Calculations on Ir2Zn2In in P-3m1 with r2SCAN meta-GGA yield a unit cell volume (Z = 1) of 85.55 Å³ and a volume per atom of 17.11 Å³.

With PBEsol+U, we obtain for AlCu₂GaTe₄ in I4̄ a unit cell volume of 430.4 Å³ and a number of formula units Z of 2.

Calculations on O₃PdSr in P6₃mc with r2SCAN meta-GGA yield a unit cell volume of 139.3 Å³, a number of formula units Z of 2 and a volume per atom of 13.93 Å³.

Calculations on Br₈ThTi in I4̄ with r2SCAN+rVV10 yield a unit cell volume (Z = 2) of 676.8 Å³ and a volume per atom of 33.84 Å³.

Calculations on AlReRuSi₂ in I4mm with r2SCAN meta-GGA yield a unit cell volume of 131.4 Å³, a number of atoms in the cell of 10 and a volume per atom of 13.14 Å³.

Calculations on Al₂CoNbW₂ in Pmma with r2SCAN+rVV10 yield a unit cell volume of 175.4 Å³ and a number of atoms in the cell of 12.

With PET-OMat-S (machine-learned potential), we obtain for tetragonal calcium titanate perovskite a unit cell volume (20 atoms) of 229.9 Å³.

With r2SCAN+U, we obtain for CaFeO₁₂P₄ in C2/c a unit cell volume (Z = 4) of 937.4 Å³.

Calculations on HfGeO₄ (hafnium germanate) in Cmmm with DFT-LDA yield a unit cell volume of 128.3 Å³, a number of formula units Z of 2 and a volume per atom of 10.69 Å³.

With r2SCAN+U, we obtain for Ca₂CrNbO₆ in Fm3̄m a unit cell volume of 471.6 Å³, a number of formula units Z of 4 and a volume per atom of 11.79 Å³.

With r2SCAN+rVV10, we obtain for BiRb₂SbTe₄ in P2/m a unit cell volume of 300.5 Å³ and a number of atoms in the cell of 8.

With DFT-LDA, we obtain for ZrCl₃ (zirconium trichloride) in P6₃/mcm a unit cell volume (8 atoms) of 190.8 Å³.

Calculations on BSiV in Pmmm with r2SCAN meta-GGA yield a unit cell volume (12 atoms) of 119.9 Å³ and a volume per atom of 9.990 Å³.

Calculations on Cd4STe3 in P-43m with r2SCAN meta-GGA (remark: doubtful) yield a unit cell volume (8 atoms) of 260.7 Å³ and a volume per atom of 32.59 Å³.

Calculations on Mg3InN in Pm-3m with LAK yield a unit cell volume of 83.64 Å³ and a number of formula units Z of 1.

With r2SCAN meta-GGA, we obtain for Ge₇Si in Pmm2 a unit cell volume of 179.9 Å³, a number of formula units Z of 1 and a volume per atom of 22.49 Å³.